DFT results

| formula | symmetry | system | method | volume per atom [Å³/atom] |
|---|---|---|---|---|
| Be$_2$HgSe$_5$Zn$_2$ | #160 | under uniaxial strain of -1.5% in the [11$\bar{2}$0] direction | r²SCAN | 21.6 |